| crystal | symmetry | theory | spin polarisation of the current along its most favourable direction [%] | maximum altermagnetic spin splitting [eV] | average altermagnetic (AM) splitting of opposite-spin bands [eV] | energy of the lowest non-altermagnetic order relative to the lowest altermagnetic order [meV per magnetic atom] |
|---|---|---|---|---|---|---|
| C15 NbCo2 | Fd-3m | r2SCAN | 0.00 | 0.00 | 0.000 | -67.3 |